Computed values

Q: What does r2SCAN meta-GGA give for AlGa4Ag3Sr2 (space group #115)?
A: The B_0 is 63 GPa.

Q: What does r2SCAN+U give for TlPuBr5 (space group C2/c)?
A: The average partial charge on thallium by Bader partitioning is 0.76 e, the average partial charge on plutonium by Bader partitioning is 2.09 e and the average partial charge on bromine by Bader partitioning is -0.57 e.

Q: What does r2SCAN meta-GGA give for SrK2P2O6 (space group #12) (at 300 K)?
A: The cubic anharmonic force as a percentage of the harmonic force at classical thermal displacements is 15.

Q: What does r2SCAN meta-GGA give for PuULa2N6 (space group #14)?
A: The effective mass of holes in the c direction is 2.7 m0, the effective mass of holes normal to the (100) plane is 4.4 m0 and the m_h* along b is 7.2 m0.

Q: What does HSE06 hybrid DFT give for Si substituting for Al in YGaAl2 (space group P4/mmm) (1 in 16)?
A: The energy of substitution is 0.39 eV.

Q: What does CAM-B3LYP give for Zn3Cd4MgS8 (space group #156)?
A: The theoretical VBM–CBM gap is 5.15 eV.

Q: What does HSE06 hybrid DFT give for a random solid solution of Sb1.25Bi0.75Se3 (space group #62)?
A: The theoretical SOC-corrected band gap is 1.14 eV, the theoretical bowing constant of the band gap is 0.13 eV and the band gap bowing with SOC is 0.43 eV.

Q: What does r2SCAN meta-GGA give for In2Pd3Mg3 (space group #71)?
A: The C_abs/V of a small sphere in water (400–700 nm) is 19 μm²/μm³ and the C_abs/V of a small sphere in water (700–1350 nm) is 3.1 μm²/μm³.

Task: estimate the PBEsol+D3 result for neutral Vac_{Al} in cubic aluminium arsenide (54-atom cell) (remark: doubtful: the moment doesn't fit the electron count, so bands are partly filled on this k-mesh).
Answer: total spin magnetic moment of the cell 1.25 μ_B and max. atomic spin moment m_s 0.213 μ_B

Q: What does N12 give for Sr2Ir (space group Fm-3m)?
A: The theoretical VBM–CBM gap is 0.00 eV.

Q: What does r2SCAN+rVV10 with HSE06 band edges give for the tetragonal Ga2AsP(001) [zincblende (100)]/SiO2(001) [I-42d] interface?
A: The VBO (Ga2AsP relative to SiO2) is 4.10 eV and the CBO (Ga2AsP relative to SiO2) is -1.96 eV.

Task: estimate the HSE06 hybrid DFT result for CoVS2 (space group Pnma).
Answer: theoretical spin-resolved band gap (one channel) 0.93 eV

Task: estimate the r2SCAN+U+rVV10 result for CrBaTlCl6 (space group #163).
Answer: μ_0M 0.13 T

Task: estimate the r2SCAN meta-GGA result for RhAgTe4 (space group #10).
Answer: ΔE_f -0.24 eV/atom

Task: estimate the a learned potential, on a structure that it relaxed and DFT didn't result for MnZnO2 (space group #26) (partner: Pt(111)).
Answer: work of adhesion to Pt(111) from a machine-learning potential (structure relaxed with the potential, not with DFT) 1.58 J m⁻², MLIP wetting ratio with Pt(111) (MLIP-relaxed structure, no DFT relaxation) 0.36 and interfacial energy γ_int against Pt(111) computed and optimized with a machine learning interatomic potential without DFT optimization 1.83 J m⁻²

Q: What does r2SCAN+rVV10 give for PdCsI2Br6 (space group #5)?
A: The ΔE_hull is 104 meV/atom, the cohesive energy of the solid is 2.23 eV/atom, the ρ_calc is 3.94 g cm⁻³ and the DFT+SOC formation energy is -0.527 eV/atom.

Q: What does HSE06 hybrid DFT give for Sb2GaN2As (space group P3m1) (on the lattice of In2GaN2As)?
A: The softest optical mode frequency at q = 0 (negative if unstable) is -27.21 cm^-1.

Q: What does r2SCAN meta-GGA give for Sn2Ir2Mg (space group #164) (remark: metallic, and in good metals electrons carry most of the heat)?
A: The Wiedemann–Franz electronic thermal conductivity at 300 K is 52 W m⁻¹ K⁻¹, the ratio of bulk modulus to shear modulus is 2.35, the compressional wave velocity is 4.39 km s⁻¹, the v_t is 2.28 km s⁻¹, the average acoustic velocity is 2.56 km s⁻¹, the Θ_D is 286 K and the κ_L,min is 0.70 W m⁻¹ K⁻¹.

Q: What does r2SCAN+rVV10 give for Cs5PtO2Se (space group P4/mmm)?
A: The zz component of the O electric-field-gradient tensor in its principal axis system is -8.40 ×10²¹ V/m², the O quadrupolar asymmetry parameter η_Q is 0.09, the O quadrupolar coupling magnitude is 5.20 MHz, the frequency of the uppermost O NQR line is 1.56 MHz, the zz component of the Se electric-field-gradient tensor in its principal axis system is -0.72 ×10²¹ V/m² and the Se quadrupolar asymmetry parameter η_Q is 0.24.

Q: What does r2SCAN+rVV10 give for AsN2Se2 (space group C2/m)?
A: The colour parameter L* is 58, the CIELAB a* is 10, the b* value is -12 and the C* is 16.

Task: estimate the r2SCAN meta-GGA result for Pt5CaSb (space group #148).
Answer: ε′(633 nm) -1.7 and dielectric loss factor ε″ at 633 nm wavelength 26

Q: What does r2SCAN meta-GGA give for Ba4Ir3TaO12 (space group R-3m)?
A: The Ba 5p orbital occupancy per atom is 5.9, the occupied Ba 5p band centre relative to the VBM is -12.30 eV, the Ir 5d orbital occupancy per atom is 6.8, the occupied Ir 5d band centre relative to the VBM is -3.76 eV, the Ta 5d orbital occupancy per atom is 2.4 and the occupied Ta 5d band centre relative to the VBM is -5.33 eV.

Task: estimate the revPBE result for Eu3In2P4 (space group Pnnm).
Answer: net magnetization 2.32 μB/atom

Task: estimate the r2SCAN+rVV10 result for glassy Zr0.85Ta0.09La0.06O2.02 (remark: a learned potential made the glass).
Answer: mean Born effective charge of lanthanum 4.42 e, mean Born effective charge of oxygen -2.59 e, mean Born effective charge of tantalum 5.91 e and mean Born effective charge of zirconium 5.18 e

Task: estimate the r2SCAN meta-GGA result for tristrontium tungstate (Sr3WO6) (space group #167).
Answer: modulus of elasticity in shear 47 GPa and tensile modulus 122 GPa

Task: estimate the r2SCAN+U result for FeCu6O8 (space group #225).
Answer: ρ_calc 5.05 g cm⁻³, formation energy with respect to competing phases 80 meV/atom and DOS(E_F) 0.01 per eV per atom

Task: estimate the PBE0 result for Hg2CdZnSeTe3 (space group #25).
Answer: theoretical VBM–CBM gap 1.19 eV

Task: estimate the HSE06 hybrid DFT result for TiK2F5 (space group #62).
Answer: magnitude of the largest Ti magnetic moment within atomic spheres 0.70 μ_B

Q: What does r2SCAN shifted to the HSE06 gap give for Al4Y2Sr6O15 (space group #5)?
A: The refractive index extrapolated to infinite wavelength is 1.77, the electronic contribution to the dielectric constant is 3.13, the refractive index n (λ = 589 nm) is 1.79, the long-wavelength birefringence is 0.020, the optical birefringence at 589 nm is 0.021 and the ν_d is 49.

Task: estimate the r2SCAN meta-GGA result for the (100) face of In11Ni6Nd5 (space group #65) (no spin).
Answer: E_surf 1.17 J m⁻²

Q: What does r2SCAN with HSE06 band edges give for Vac_{Se} in YBO2Se (space group #36) (remark: further charges may be stable)?
A: The emission bandwidth at 300 K for electron capture by a center of charge +2 is 0.45 eV.

Task: estimate the HSE06 hybrid DFT result for the tetragonal AlInAs2(001) [zincblende (100)]/cubic InP(100) interface, fit 2 (remark: not checked against measurements).
Answer: VBO (AlInAs2 relative to InP) 0.22 eV and CBO (AlInAs2 relative to InP) 0.24 eV